{"formula": "Ni-Ru-Ga-Al compound NiRuGaAl", "sg": "F-43m, no. 216", "xc": "DFT-r2SCAN", "interband ε_2 at 3 eV": 12, "interband ε_2 at 5 eV": 6.4}
{"formula": "Hg4BeSe5", "sg": "I-4", "xc": "r2SCAN+rVV10", "dω_max/dP [cm-1/GPa]": 15.8, "Grüneisen parameter of the highest-frequency mode": 2.02, "γ_min for phonon modes with ω ≥ 50 cm-1": 0.5, "modulus of volume elasticity [GPa]": 58}
{"formula": "Ba3Mg2As4 (barium magnesium arsenide)", "sg": "C2/m, no. 12", "xc": "r2SCAN+rVV10", "ΔE_f [eV per atom]": -1.21}
{"formula": "SrSiO3", "sg": "Pm-3m", "case": "B on Si's site", "xc": "r2SCAN, against HSE06's band edges", "deepest defect level measured from the nearest band edge [eV]": 1.12, "defect acceptor level above the valence band edge [eV]": 1.12}
{"formula": "GdH2I4U", "sg": "P-6m2, no. 187", "xc": "r2SCAN+rVV10", "magnetic moment per atom [μB per atom]": 0.38}
{"formula": "C3H7N3O3S", "sg": "P21/c", "xc": "r2SCAN+rVV10", "average Bader charge of C [e]": 0.66, "average Bader charge of H [e]": 0.27, "average Bader charge of O [e]": -1.42, "average Bader charge of N [e]": -0.99, "average Bader charge of S [e]": 3.36}
{"formula": "amorphous Si-Al-Zr-O-N (cation ratio Si:Al:Zr = 79:12:9, N/(N+O) = 0.66)", "xc": "r2SCAN+rVV10", "remark": "a learned potential made the glass", "vibrational specific heat (harmonic, T = 500 K) [J/g·K]": 0.876, "vibrational specific heat (harmonic, T = 600 K) [J/g·K]": 0.936}
{"formula": "amorphous Sn-In-O (cation ratio Sn:In = 68:32)", "xc": "r2SCAN with HSE06's shift", "remark": "a learned potential made the glass", "refractive index (633 nm)": 2.096}